DFT results

tetragonal PbTiO3 (space group P4mm) | MACE-MPA-0+D3(BJ) (machine-learned potential) | unit cell volume (Z = 1) 64.78 Å³
Ce3Al (space group Pm-3m) | DFT (LDA) | conventional cell volume (Z = 1) 92.01 Å³
BaAg2Hg2O4 (space group P4/nbm) | DFT-r2SCAN | volume of the unit cell 329.8 Å³ | number of formula units Z 2
orthorhombic KAgO₂ (space group Pmmm) | DFT-PBEsol | volume of the unit cell 62.24 Å³ | number of formula units Z 1
orthorhombic CeRhAs (space group Pnma) | optB86b-vdW | cell volume (12 atoms) 237.0 Å³ | volume per atom 19.75 Å³
tetragonal RuNi₂Pt₂Pd (space group I4mm) | DFT-r2SCAN (remark: doubtful) | cell volume (Z = 4) 322.9 Å³
rhombohedral ScCoNi (space group R3m) | DFT-r2SCAN | cell volume V (hexagonal axes, Z = 12) 487.8 Å³ | volume per atom 13.55 Å³
orthorhombic ordered InP₀.₇₅Sb₀.₂₅ (space group Amm2) | GFN1-xTB (tight binding) | conventional cell volume (16 atoms) 451.5 Å³
hexagonal Ti₂B₂O (space group P6̄m2) | DFT-r2SCAN | volume of the conventional unit cell (Z = 1) 45.30 Å³
CsLaSn2S6 (space group P4/mmm) | DFT-PBEsol | unit cell volume (10 atoms) 247.7 Å³ | volume per atom 24.77 Å³
orthorhombic LaScN₂ (space group Cmmm) | DFT-PBEsol | unit cell volume (24 atoms) 353.2 Å³
trigonal ScHf₃N₂ (space group P3̄m1) | DFT-r2SCAN | volume of the conventional unit cell (12 atoms) 187.3 Å³
orthorhombic BiSb (bismuth antimonide) (space group Pmma) | r2SCAN+rVV10 | cell volume V 133.2 Å³ | number of atoms in the cell 4
tetragonal Pb₂ScBiO₆ (space group P4/mmm) | DFT-PBE | volume of the unit cell 147.5 Å³ | number of atoms in the cell 10
SnO (space group F-43m) | rev-vdW-DF2 | unit cell volume (Z = 4) 161.3 Å³
monoclinic Pd₅P (space group C2/m) | MACE-MPA-0 (machine-learned potential) | unit cell volume 364.6 Å³ | number of formula units Z 4 | volume per atom 15.19 Å³